Simulation summary

Compound; Symmetry; System; Method; Remark; Result
HfTe2; P63mc; -; r2SCAN; doubtful: it includes the strain energy of another functional's geometry; enthalpy of formation -0.99 eV/atom
CsO8Tl5; C2/m; -; r2SCAN; -; enthalpy of formation -0.85 eV/atom
BaNi2S6Sr; P-6m2; 1 + 1 superlattice; PBEsol; -; enthalpy of formation -0.96 eV/atom
a-Zr30.3Hf3O66.7; -; -; r²SCAN+rVV10; a learned potential made the glass; "average Born dynamical charge of hafnium 5.16 e; average Born dynamical charge of oxygen -2.61 e; average Born dynamical charge of zirconium 5.22 e"
(100) Fe2NNb4 surface; Fd-3m; Nb termination above 2 Fe; r2SCAN; -; work function φ 3.90 eV
C2DyMo; Pnma; -; r2SCAN; -; "n(Dy 5d) per atom summed over filled states 2.1; n(Mo 4d) per atom summed over filled states 4.8; n(C 2p) per atom summed over filled states 3.1; C 2p-band center vs. EF (occupied states) -3.39 eV"
Cl7Ga2K; Pna2_1; -; r²SCAN+rVV10; -; "Bader partial charge averaged over K sites 0.89 e; Bader partial charge averaged over Ga sites 1.65 e; Bader partial charge averaged over Cl sites -0.60 e"
Cl4Ta; C2/m; -; r²SCAN+rVV10; -; "u_rms(Ta) along a at 298 K 0.125 Å; rms displacement of Ta along the b axis at 298 K 0.092 Å; root mean square atomic displacement (Ta, ∥ c, 298 K) 0.144 Å; u_rms(Cl) along a at 298 K 0.155 Å; rms displacement of Cl along the b axis at 298 K 0.121 Å; root mean square atomic displacement (Cl, ∥ c, 298 K) 0.163 Å"
Sn2TmZn; P4/nmm; -; r2SCAN; -; "reflectivity at 450 nm 60 %; reflectivity at 550 nm 57 %; reflectivity at 633 nm 54 %; reflectivity at 650 nm 54 %"
F4GaH4N; I4/mcm; hole carriers; HSE06 + SOC; -; "900 K Seebeck coefficient when doped to 1e+18 carriers per cubic centimeter 861 uV/K; 900 K Seebeck coefficient when doped to 1e+19 carriers per cubic centimeter 663 uV/K; 900 K Seebeck coefficient when doped to 1e+20 carriers per cubic centimeter 465 uV/K"
NiSeO2; Pm; -; r²SCAN+U; -; bulk modulus B0 54 GPa
Ca4GeSi; R-3m; -; r2SCAN; -; "centre wavenumber of the strongest Raman band 194 cm^-1; area fraction of the most intense Raman line in per cent 55; scattering efficiency of the strongest Raman line 770 ×10⁻⁹ per cm per sr; total Raman scattering efficiency S 1400 ×10⁻⁹ per cm per sr; ⟨ε∞⟩ 9.75"